Simulation summary

[r²SCAN] Sr3VN3 in Cmcm, at 600 K: median free path (heat carriers) = 29 nm, median speed (heat carriers) = 2.8 km/s, median lifetime (heat carriers) = 7.1 ps
[r2SCAN+rVV10] InAlSe3 in Cmc21, at 300 K: median free path (heat carriers) = 65 nm, median speed (heat carriers) = 2.0 km/s, median lifetime (heat carriers) = 25 ps
[r²SCAN] Sr2Pt3O9 in I23, at 300 K: median free path (heat carriers) = 54 nm, median speed (heat carriers) = 2.3 km/s, median lifetime (heat carriers) = 21 ps
[r2SCAN+U] Y2FeO5 in Pnma, at 600 K: median free path (heat carriers) = 18 nm, median speed (heat carriers) = 3.2 km/s, median lifetime (heat carriers) = 5.1 ps
[r²SCAN] Sr2InSbO6 in P21/c, at 600 K: median free path (heat carriers) = 11 nm, median speed (heat carriers) = 3.1 km/s, median lifetime (heat carriers) = 3.3 ps
[r²SCAN] TaNbO2N2 in C2/m, at 300 K: median free path (heat carriers) = 41 nm, median speed (heat carriers) = 3.0 km/s, median lifetime (heat carriers) = 9.7 ps
[r2SCAN+rVV10] BaMgMnTe3 in Cmcm, at 300 K: median free path (heat carriers) = 10 nm, median speed (heat carriers) = 1.5 km/s, median lifetime (heat carriers) = 6.4 ps
[r2SCAN+U] Cr2SiO4 (chromium(II) orthosilicate) in Fddd, at 300 K: median free path (heat carriers) = 49 nm, median speed (heat carriers) = 3.6 km/s, median lifetime (heat carriers) = 12 ps
[r²SCAN] Zn2PtO4 in P4322, at 600 K: median free path (heat carriers) = 100 nm, median speed (heat carriers) = 2.8 km/s, median lifetime (heat carriers) = 31 ps
[r2SCAN+rVV10] 2H-tungsten disulfide in P63/mmc, at 300 K: median free path (heat carriers) = 370 nm, median speed (heat carriers) = 2.9 km/s, median lifetime (heat carriers) = 73 ps
[r²SCAN] Sr4CaF10 in I4/m, at 600 K: median free path (heat carriers) = 12 nm, median speed (heat carriers) = 2.8 km/s, median lifetime (heat carriers) = 3.6 ps
[r²SCAN] Li2CdSiO4 in Pnma, at 600 K: median free path (heat carriers) = 23 nm, median speed (heat carriers) = 2.5 km/s, median lifetime (heat carriers) = 9.6 ps
[r²SCAN] AgMgRhF6 in P-31c, at 600 K: median free path (heat carriers) = 3.7 nm, median speed (heat carriers) = 1.7 km/s, median lifetime (heat carriers) = 2.2 ps
[r²SCAN] Ca2LaRuO6 in P-1, at 300 K: median free path (heat carriers) = 33 nm, median speed (heat carriers) = 3.2 km/s, median lifetime (heat carriers) = 8.3 ps
[r2SCAN+rVV10] ScAlSe3 in Pnma, at 600 K: median free path (heat carriers) = 33 nm, median speed (heat carriers) = 2.0 km/s, median lifetime (heat carriers) = 16 ps
[r2SCAN+rVV10] Zr2TiS6 in C2/m, at 300 K: median free path (heat carriers) = 58 nm, median speed (heat carriers) = 3.3 km/s, median lifetime (heat carriers) = 18 ps